rhombohedral CsRu(NH3)6(ClO4)2Cl2 (R-3); r²SCAN+rVV10; EFG V_zz (Cs): 2.73 ×10²¹ V/m²; asymmetry parameter of the electric field gradient at Cs: 0.00; Cs quadrupolar coupling magnitude: 0.227 MHz; highest Cs NQR frequency: 0.049 MHz; EFG V_zz (Ru): 23.0 ×10²¹ V/m²; asymmetry parameter of the electric field gradient at Ru: 0.00
monoclinic C2H8AuBrN4S2 (C2/c); r²SCAN+rVV10; EFG V_zz (S): 19.8 ×10²¹ V/m²; asymmetry parameter of the electric field gradient at S: 0.52; S quadrupolar coupling magnitude: 33.2 MHz; highest S NQR frequency: 17.4 MHz
tetragonal Rh5ZnGa4 intermetallic (P4/mmm); r2SCAN meta-GGA; EFG V_zz (Zn): 0.72 ×10²¹ V/m²; asymmetry parameter of the electric field gradient at Zn: 0.00; Zn quadrupolar coupling magnitude: 2.12 MHz; highest Zn NQR frequency: 0.635 MHz
AgScSe2 (P-3m1); r2SCAN meta-GGA; EFG V_zz (Se): 1.34 ×10²¹ V/m²; asymmetry parameter of the electric field gradient at Se: 0.00
trigonal thallium gallium hafnium bromide (TlGaHfBr6) (P-31c); r²SCAN+rVV10; EFG V_zz (Hf): -0.04 ×10²¹ V/m²; asymmetry parameter of the electric field gradient at Hf: 0.00; Hf quadrupolar coupling magnitude: 3.26 MHz; highest Hf NQR frequency: 0.698 MHz; EFG V_zz (Br): 13.2 ×10²¹ V/m²; asymmetry parameter of the electric field gradient at Br: 0.85
Na2NiH5 (P4/mmm); r2SCAN meta-GGA; EFG V_zz (Na): 1.69 ×10²¹ V/m²; asymmetry parameter of the electric field gradient at Na: 0.37; Na quadrupolar coupling magnitude: 4.25 MHz; highest Na NQR frequency: 2.18 MHz
orthorhombic Ag2HgGeTe2Se2 (Fmm2); r²SCAN+rVV10; EFG V_zz (Te): -45.2 ×10²¹ V/m²; asymmetry parameter of the electric field gradient at Te: 0.96; EFG V_zz (Se): 28.1 ×10²¹ V/m²; asymmetry parameter of the electric field gradient at Se: 0.28
monoclinic CuPO3 (C2/m); r2SCAN meta-GGA; EFG V_zz (Cu): -6.01 ×10²¹ V/m²; asymmetry parameter of the electric field gradient at Cu: 0.13; Cu quadrupolar coupling magnitude: 32.0 MHz; highest Cu NQR frequency: 16.0 MHz; EFG V_zz (P): -5.87 ×10²¹ V/m²; asymmetry parameter of the electric field gradient at P: 0.98
La5InSi2 (I4/mcm); r2SCAN meta-GGA; EFG V_zz (Si): 2.96 ×10²¹ V/m²; asymmetry parameter of the electric field gradient at Si: 0.13
tetragonal ZrNiBC (P4/nmm); r2SCAN meta-GGA; EFG V_zz (C): -1.80 ×10²¹ V/m²; asymmetry parameter of the electric field gradient at C: 0.00
orthorhombic lanthanum nickel oxide (La2NiO4) (Cmce); r²SCAN+U; EFG V_zz (La): -14.8 ×10²¹ V/m²; asymmetry parameter of the electric field gradient at La: 0.17; La quadrupolar coupling magnitude: 73.8 MHz; highest La NQR frequency: 15.8 MHz; EFG V_zz (Ni): 10.2 ×10²¹ V/m²; asymmetry parameter of the electric field gradient at Ni: 0.02
monoclinic K4P2S6·4H2O (P21/c); r2SCAN meta-GGA; EFG V_zz (P): -0.57 ×10²¹ V/m²; asymmetry parameter of the electric field gradient at P: 0.77
NaZnVF6 (P-31c); r²SCAN+U; EFG V_zz (F): -6.25 ×10²¹ V/m²; asymmetry parameter of the electric field gradient at F: 0.58
trigonal Pd2PtBi6 intermetallic (P-31m); r²SCAN+rVV10; EFG V_zz (Bi): 17.1 ×10²¹ V/m²; asymmetry parameter of the electric field gradient at Bi: 0.07; Bi quadrupolar coupling magnitude: 175 MHz; highest Bi NQR frequency: 29.1 MHz
rhombohedral rubidium samarium oxide (RbSmO2) (R-3m); r2SCAN meta-GGA; EFG V_zz (Rb): -10.8 ×10²¹ V/m²; asymmetry parameter of the electric field gradient at Rb: 0.00; Rb quadrupolar coupling magnitude: 35.0 MHz; highest Rb NQR frequency: 17.5 MHz; EFG V_zz (O): 0.44 ×10²¹ V/m²; asymmetry parameter of the electric field gradient at O: 0.00
trigonal thallium tin vanadium iodide (TlSnVI6) (P312); r²SCAN+U+rVV10; EFG V_zz (Tl): -2.51 ×10²¹ V/m²; asymmetry parameter of the electric field gradient at Tl: 0.00; EFG V_zz (Sn): 1.04 ×10²¹ V/m²; asymmetry parameter of the electric field gradient at Sn: 0.00; EFG V_zz (V): 0.054 ×10²¹ V/m²; asymmetry parameter of the electric field gradient at V: 0.00